According to r²SCAN+U+rVV10, InMnLiCl₄ [P2₁/m] has a mh* along c of 1.5 m_0, a b-axis hole mass mh,b of 2.4 m_0 and a hole effective mass along a* of 20 m_0.